Task: estimate the r2SCAN+rVV10 result for MgI2·8H2O (space group Cmce).
Answer: energy spacing of the two uppermost valence bands 0.00 eV

Q: What does r²SCAN give for double perovskite Ba2ErSbO6?
A: The energy spacing of the two uppermost valence bands is 0.00 eV.

Q: What does r2SCAN+rVV10 give for triclinic C16H20ClNO2 (space group P-1, triclinic)?
A: The energy spacing of the two uppermost valence bands is 0.00 eV.

Task: estimate the r2SCAN+rVV10 result for triclinic C24H24N6O8S2Zn (space group P-1, triclinic).
Answer: energy spacing of the two uppermost valence bands 0.20 eV

Q: What does r²SCAN give for monoclinic Ba2AlF7 (barium aluminum fluoride) (space group C2/c, monoclinic)?
A: The energy spacing of the two uppermost valence bands is 0.00 eV.

Task: estimate the r2SCAN+rVV10 result for FrCeAgS3 (space group Cmcm).
Answer: energy spacing of the two uppermost valence bands 0.00 eV

Task: estimate the r2SCAN+rVV10 result for monoclinic NdTbCl3 (neodymium terbium chloride) (space group C2/m, monoclinic).
Answer: energy spacing of the two uppermost valence bands 0.16 eV

Task: estimate the r²SCAN result for orthorhombic BaTiO3 (barium titanium oxide) (space group Amm2, orthorhombic).
Answer: energy spacing of the two uppermost valence bands 0.02 eV